DFT results

Within DFT (r2SCAN), the Ag-Sn-Bi compound Ag2Sn2Bi (space group P4/mbm, #127) is found to have an Ag 4d partial density of states at the Fermi level per eV per Ag atom of 0.066, a Sn 5s partial density of states at the Fermi level per eV per Sn atom of 0.088, a Sn 5p partial density of states at the Fermi level per eV per Sn atom of 0.56, a Bi 6s partial density of states at the Fermi level per eV per Bi atom of 0.037 and a Bi 6p partial density of states at the Fermi level per eV per Bi atom of 0.56.